Calculated properties

| Crystal | Space group | Functional | Result |
|---|---|---|---|
| VRh6Sn | P4/mmm | r2SCAN | cell volume 114.1 Å³; number of formula units Z 1; volume per atom 14.26 Å³ |
| Ag2BiIClF3 | P-1 | HSE06 | cell volume (Z = 2) 416.8 Å³ |
| LaYNi4Ga2 | P-6m2 | mBEEF | cell volume 138.1 Å³; number of formula units Z 1 |
| Er | P63/mmc | BEEF-vdW | cell volume (2 atoms) 61.48 Å³ |
| IrPSe | Pmn2_1 | r2SCAN | cell volume (Z = 2) 102.4 Å³ |
| NaCa(BF4)(SO4) | I-4m2 | r²SCAN+rVV10 | cell volume 280.3 Å³; number of formula units Z 2 |
| Cs2CoO3 | C2/m | r²SCAN+U | cell volume 532.3 Å³; number of atoms in the cell 24 |
| K2LaReN4 | I-4 | r2SCAN | cell volume (16 atoms) 322.3 Å³ |
| Pb2ZrSnO6 | P4/mmm | MACE-MPA-0 (machine-learned potential) | cell volume 144.4 Å³; number of atoms in the cell 10 |
| TaSn | I4/mmm | PBEsol | cell volume 176.5 Å³; number of formula units Z 4 |
| BaZnP2O7 | P-1 | B3LYP | cell volume (Z = 2) 307.1 Å³ |
| Ca3MoO5 | P2_1/c | r2SCAN | cell volume (36 atoms) 482.0 Å³ |
| KSbTe2 | R-3m | r²SCAN+rVV10 | cell volume (hexagonal axes) 420.6 Å³; number of formula units Z 3 |
| WPo3O9 | R-3 | r²SCAN+rVV10 | cell volume (hexagonal axes) 1058 Å³; number of formula units Z 6 |
| Hf2S5 | P21/m | r²SCAN+rVV10 | cell volume (Z = 2) 300.3 Å³ |
| CaMgS2 | R-3m | PBE | cell volume (hexagonal axes) 245.7 Å³; number of atoms in the cell 12 |
| Ac2S2Te | P-3m1 | HSE06 | cell volume (Z = 1) 166.2 Å³ |
| LiCu2SbS4 | I-4 | HSE06 | cell volume (Z = 2) 323.4 Å³; volume per atom 20.21 Å³ |
| WXeOF6 | P1 | r²SCAN+D4 | cell volume (9 atoms) 160.4 Å³ |
| Sc4SnGeS2 | P2/m | MACE-MPA-0 (machine-learned potential) | cell volume (8 atoms) 159.9 Å³; volume per atom 19.99 Å³ |
| MgHg2S3 | Cc | PBE0 | cell volume (24 atoms) 593.9 Å³ |
| Cs2SrCeO4 | P2/m | r2SCAN | cell volume 161.9 Å³; number of formula units Z 1 |
| NaC6 | P6_3/mmc | r2SCAN | cell volume 146.4 Å³; number of atoms in the cell 14 |
| Hg3Cd5S7Se | P3m1 | PET-MAD-S 1.6 (machine-learned potential) | cell volume (16 atoms) 417.1 Å³; volume per atom 26.07 Å³ |